DFT results

1. monoclinic magnesium carbide Mg$_{2}$C$_{3}$ (C2/m), interstitial Mg diffusion, ion charge: 2, path: the easiest: r²SCAN on a learned potential's paths migration barrier E$_{m}$ 0.44 eV
2. tetragonal intermetallic FeNi$_{3}$ (I4/mmm), interstitial Ni diffusion, path: the easiest: r²SCAN on a learned potential's paths migration barrier E$_{m}$ 0.30 eV
3. cubic ordered AlSb$_{0.125}$As$_{0.875}$ (F-43m), interstitial Al diffusion, ion charge: 3, path: the easiest: r²SCAN on a learned potential's paths migration barrier E$_{m}$ 1.20 eV
4. Sc2O3 (Ia-3), Zn migration by the vacancy mechanism, bixbyite, on Sc's site, paired with a vacancy of Sc, charge -4: DFT (r2SCAN) (remark: The guest and the vacancy have formal charges of one sign, so they may repel, and be kept together only by the definition) migration barrier for 3D percolation 2.29 eV, peak energy of the highest guest-atom jump 1.43 eV
5. zinc blende ZnSe, interstitial Ti diffusion, doubly positive, unpaired electrons: 2: DFT (r2SCAN) (remark: The search reached its limit of time before it had tried every likely hop, so a lower path is likelier than usual) migration barrier for 3D percolation 1.35 eV
6. Y2O3, Cu migration by the interstitial mechanism, bixbyite, charge +1: DFT (r2SCAN) (remark: The test that the top is a first-order saddle didn't settle; this method missed its lab check) migration energy E$_{m}$ for 3D transport 0.83 eV
7. LaAlO3, O migration by the vacancy mechanism, rhombohedral, charge +2: CCSD(T) embedded in RPA+ (remark: not checked against measurements) migration barrier for the second-shortest hop (2.70 Å) 0.77 eV
8. corundum Al$_{2}$O$_{3}$, diffusion of Al-site Zn via Al vacancies, net charge -4: hybrid DFT (HSE06) (remark: The guest and the vacancy have formal charges of one sign, so they may repel, and be kept together only by the definition; this method missed its lab check) migration barrier along [1 2 -1] 2.38 eV
9. diamond-cubic Si, interstitial Cu diffusion, singly positive: RPA+ on r²SCAN's orbitals migration energy E$_{m}$ for 3D transport 0.12 eV
10. polar orthorhombic HfO$_{2}$, diffusion of Hf-site Mg via Hf vacancies, net charge -6: RPA+ on HSE06's orbitals (remark: The guest and the vacancy have formal charges of one sign, so they may repel, and be kept together only by the definition; this method missed its lab check) migration barrier along [0 0 1] 2.44 eV
11. MgO (Fm-3m), Sb migration by the interstitial mechanism, rock-salt, charge +5: DFT (r2SCAN) (remark: 1 of the search's elastic bands or relaxations gave no result, which could hide a lower path; In r2SCAN another form that isn't compact lies up to 0.5 eV below the one that the barrier counts from) migration barrier for 3D percolation 3.92 eV
12. 4H-SiC, interstitial Ru diffusion, doubly positive: hybrid DFT (HSE06) (remark: this method missed its lab check) migration barrier in the (0 0 1) plane 3.45 eV